r²SCAN gives rhombohedral Ga2Ir2Ta2Zr in R-3m, #166 a reflectance (450 nm) of 51 %, a reflectance (550 nm) of 46 %, a reflectance (633 nm) of 45 % and a reflectance (650 nm) of 44 %.

r²SCAN gives monoclinic Ag8Al3Ga2 in C2/m, #12 a reflectance (450 nm) of 68 %, a reflectance (550 nm) of 66 %, a reflectance (633 nm) of 66 % and a reflectance (650 nm) of 65 %.

r²SCAN predicts that monoclinic Au6ScY in C2/m, #12 has a reflectance (450 nm) of 40 %, a reflectance (550 nm) of 51 %, a reflectance (633 nm) of 56 % and a reflectance (650 nm) of 58 %.

r²SCAN+rVV10 gives monoclinic Au2NaSb2 in C2/m, #12 a reflectance (450 nm) of 47 %, a reflectance (550 nm) of 43 %, a reflectance (633 nm) of 45 % and a reflectance (650 nm) of 45 %.

r²SCAN predicts that tetragonal AlAuSn in P4/nmm, #129 has a reflectance (450 nm) of 74 %, a reflectance (550 nm) of 75 %, a reflectance (633 nm) of 76 % and a reflectance (650 nm) of 76 %.

r²SCAN gives orthorhombic FeMn3V4 in Pmmm, #47 a reflectance (450 nm) of 49 %, a reflectance (550 nm) of 48 %, a reflectance (633 nm) of 48 % and a reflectance (650 nm) of 48 %.

r²SCAN predicts that ScMn3Rh4 in Im-3m has a reflectance (450 nm) of 45 %, a reflectance (550 nm) of 49 %, a reflectance (633 nm) of 56 % and a reflectance (650 nm) of 57 %.

r²SCAN predicts that HfTaFe4 in F-43m has a reflectance (450 nm) of 57 %, a reflectance (550 nm) of 59 %, a reflectance (633 nm) of 62 % and a reflectance (650 nm) of 62 %.

r²SCAN gives monoclinic GePd6Sr2 in C2/m, #12 a reflectance (450 nm) of 49 %, a reflectance (550 nm) of 52 %, a reflectance (633 nm) of 55 % and a reflectance (650 nm) of 55 %.

r²SCAN gives tetragonal Ag5Mg4Sc in P4/mmm, #123 a reflectance (450 nm) of 69 %, a reflectance (550 nm) of 63 %, a reflectance (633 nm) of 65 % and a reflectance (650 nm) of 67 %.

r²SCAN predicts that CaScAgAu in P4mm has a reflectance (450 nm) of 39 %, a reflectance (550 nm) of 48 %, a reflectance (633 nm) of 58 % and a reflectance (650 nm) of 58 %.

r²SCAN predicts that monoclinic CuPdSe in C2/m, #12 has a reflectance (450 nm) of 44 %, a reflectance (550 nm) of 42 %, a reflectance (633 nm) of 43 % and a reflectance (650 nm) of 43 %.

r²SCAN predicts that monoclinic Ir2Mg3Y4 in P2/m, #10 has a reflectance (450 nm) of 52 %, a reflectance (550 nm) of 56 %, a reflectance (633 nm) of 57 % and a reflectance (650 nm) of 57 %.

r²SCAN predicts that orthorhombic Au2Ca5Ir in Pbam, #55 has a reflectance (450 nm) of 51 %, a reflectance (550 nm) of 55 %, a reflectance (633 nm) of 55 % and a reflectance (650 nm) of 56 %.

r²SCAN gives hexagonal BaInSn in P63/mmc, #194 a reflectance (450 nm) of 47 %, a reflectance (550 nm) of 50 %, a reflectance (633 nm) of 54 % and a reflectance (650 nm) of 54 %.

r²SCAN gives tetragonal O2PbZr2 in I4/mmm, #139 a reflectance (450 nm) of 46 %, a reflectance (550 nm) of 36 %, a reflectance (633 nm) of 32 % and a reflectance (650 nm) of 31 %.

r²SCAN predicts that tetragonal AuPt9Zr2 in P4/mmm, #123 has a reflectance (450 nm) of 57 %, a reflectance (550 nm) of 65 %, a reflectance (633 nm) of 62 % and a reflectance (650 nm) of 62 %.

r²SCAN predicts that Sc8CO3S3 in R-3m has a reflectance (450 nm) of 31 %, a reflectance (550 nm) of 46 %, a reflectance (633 nm) of 51 % and a reflectance (650 nm) of 53 %.

r²SCAN predicts that tetragonal Ga3GeIr4La2 in P-4m2, #115 has a reflectance (450 nm) of 51 %, a reflectance (550 nm) of 51 %, a reflectance (633 nm) of 56 % and a reflectance (650 nm) of 57 %.

r²SCAN+rVV10 gives cubic BiIn in Fm-3m, #225 a reflectance (450 nm) of 82 %, a reflectance (550 nm) of 84 %, a reflectance (633 nm) of 83 % and a reflectance (650 nm) of 83 %.

r²SCAN predicts that monoclinic Mo2Ta8W in C2/m, #12 has a reflectance (450 nm) of 50 %, a reflectance (550 nm) of 52 %, a reflectance (633 nm) of 53 % and a reflectance (650 nm) of 53 %.

r²SCAN gives Y2Ru5SnB2 in P4/mbm a reflectance (450 nm) of 42 %, a reflectance (550 nm) of 38 %, a reflectance (633 nm) of 44 % and a reflectance (650 nm) of 45 %.

r²SCAN gives trigonal AcLiPt2Si2 in P-3m1, #164 a reflectance (450 nm) of 45 %, a reflectance (550 nm) of 49 %, a reflectance (633 nm) of 48 % and a reflectance (650 nm) of 48 %.

r²SCAN gives orthorhombic B3NbRh in Cmcm, #63 a reflectance (450 nm) of 52 %, a reflectance (550 nm) of 56 %, a reflectance (633 nm) of 55 % and a reflectance (650 nm) of 55 %.